Q: What does DFT-r2SCAN give for WSr3Te5 in #6?
A: The volume of the conventional unit cell (72 atoms) is 2484 Å³.

Q: What does r2SCAN+U give for SrLaFe2HO5 in P4/mmm?
A: The volume of the conventional unit cell is 117.6 Å³ and the number of atoms in the cell is 10.

Task: estimate the PET-MAD-S 1.6 (machine-learned potential) result for SnNi2La2SiAs2 in #99.
Answer: volume of the conventional unit cell 170.0 Å³ and number of formula units Z 1

Q: What does DFT-r2SCAN give for PtXeF6 in P-1?
A: The volume of the conventional unit cell (Z = 1) is 148.0 Å³.

Task: estimate the vdW-DF-cx result for Na2PdI6 in R-3.
Answer: volume of the conventional unit cell (hexagonal axes) 924.4 Å³, number of formula units Z 3 and volume per atom 34.24 Å³

Q: What does DFT-r2SCAN give for InPt3Sr3 in #12?
A: The volume of the conventional unit cell is 732.8 Å³ and the number of atoms in the cell is 28.

Task: estimate the DFT-r2SCAN result for Bi3Sr2 in #52.
Answer: volume of the conventional unit cell 715.6 Å³, number of formula units Z 4 and volume per atom 35.78 Å³

Q: What does r2SCAN+D4 give for enargite-type Cu3PS4?
A: The volume of the conventional unit cell (16 atoms) is 270.6 Å³ and the volume per atom is 16.91 Å³.

Task: estimate the r2SCAN+U result for Mn6Ge11O28 in #2.
Answer: volume of the conventional unit cell 487.4 Å³ and number of atoms in the cell 45

Q: What does r2SCAN+U give for Ba4SrFeOs2O12 in R-3m?
A: The volume of the conventional unit cell (hexagonal axes) is 861.6 Å³, the number of formula units Z is 3 and the volume per atom is 14.36 Å³.

Q: What does vdW-DF3-opt2 give for CuPt2Hf in #139?
A: The volume of the conventional unit cell is 122.9 Å³, the number of atoms in the cell is 8 and the volume per atom is 15.36 Å³.

Q: What does PBE+D3(BJ) give for TiWS3Se in #156?
A: The volume of the conventional unit cell (6 atoms) is 110.8 Å³.

Q: What does PET-OMAD-S (machine-learned potential) give for NaAgSc2Te4 in P4/mmm?
A: The volume of the conventional unit cell is 205.0 Å³ and the number of formula units Z is 1.

Task: estimate the DFT-r2SCAN result for AgCd2AlO4 in I-42m.
Answer: volume of the conventional unit cell 229.1 Å³ and number of atoms in the cell 16

Task: estimate the PBE+D3(BJ) result for Sb4Se3S3 in #8.
Answer: volume of the conventional unit cell 500.0 Å³ and number of formula units Z 2

Q: What does r2SCAN+rVV10 give for Bi11TlO6F24 in #1?
A: The volume of the conventional unit cell is 569.9 Å³, the number of formula units Z is 1 and the volume per atom is 13.57 Å³.